| Compound | Space group | Functional | Remark | Result |
|---|---|---|---|---|
| Sc4RhCu2Zn | R-3m | r2SCAN | - | unit-cell volume (hexagonal axes) 413.8 Å³; number of formula units Z 3 |
| Au2InSn3 | P-4m2 | LDA | - | volume of the conventional unit cell 143.8 Å³; number of atoms in the cell 6; volume per atom 23.97 Å³ |
| NaCl-type RbI | - | PET-MAD (a learned potential that was trained on r²SCAN), at its own relaxed structure and not DFT's | - | cell volume (8 atoms) 404.2 Å³ |
| Ge4STe3 | Pm | r²SCAN+rVV10 | - | volume of the conventional unit cell 208.5 Å³; number of formula units Z 1; volume per atom 26.06 Å³ |
| Na6Bi2O | C2/c | r²SCAN+rVV10 | - | unit cell volume (Z = 4) 884.5 Å³ |
| MgBi2SnO6 | R3 | MACE-MPA-0 (machine-learned potential) | - | volume of the unit cell (hexagonal axes, 30 atoms) 413.4 Å³ |
| marcasite-type CuSe2 | - | PBEsol | - | cell volume V 113.5 Å³; number of formula units Z 2 |
| zinc blende BP | F-43m | WC | - | unit cell volume (Z = 4) 92.51 Å³ |
| cubic BaSnO3 | Pm-3m | SevenNet-l3i5 (machine-learned potential) | - | conventional cell volume 73.43 Å³; number of formula units Z 1 |
| Sc2PtPdBi2 | R3m | PBE | - | unit cell volume (hexagonal axes, 18 atoms) 420.7 Å³ |
| FeSbO3 | P2_1/c | r²SCAN+U | - | conventional cell volume (20 atoms) 263.2 Å³ |
| CuFeO3 | R-3 | r²SCAN+U | - | volume of the conventional unit cell (hexagonal axes) 293.4 Å³; number of formula units Z 6 |
| Cu3Ga | Fm-3m | LDA | - | volume of the conventional unit cell (Z = 4) 185.6 Å³; volume per atom 11.60 Å³ |
| KAuS | Cmcm | HSE06 | doubtful: it relaxed to a cell whose proportions differ from the given one's by over 8% | cell volume V (Z = 4) 348.1 Å³ |
| BaYSnS | Cmcm | r2SCAN | - | volume of the conventional unit cell (16 atoms) 479.2 Å³ |
| La3Fe2Sb3O14 | R-3m | PBEsol | - | cell volume (hexagonal axes, Z = 3) 863.6 Å³ |
| Nd3Pd3Bi4 | P-4m2 | r2SCAN | - | volume of the conventional unit cell (Z = 2) 530.8 Å³ |
| CsKInBi | R3m | HSE06 | - | unit cell volume (hexagonal axes) 545.7 Å³; number of atoms in the cell 12 |
| TbInO3 | P63cm | revPBE+D3 | - | unit-cell volume 429.6 Å³; number of formula units Z 6 |
| HgBi2 | P-3m1 | PBEsol+D3 | - | conventional cell volume 89.39 Å³; number of atoms in the cell 3 |
| PbBr2 | P-3m1 | r²SCAN+rVV10 | - | unit-cell volume (Z = 1) 105.4 Å³ |
| CuAu-ordered In0.5Ga0.5Sb | - | PBEsol | - | unit cell volume (4 atoms) 126.2 Å³; volume per atom 31.56 Å³ |
| Ag3(SO4)Cl | P-43m | r2SCAN | - | unit cell volume 140.0 Å³; number of atoms in the cell 9 |
| BiCu23GaAs6PS32 | Cm | r²SCANh | - | unit cell volume 2351 Å³; number of atoms in the cell 128; volume per atom 18.37 Å³ |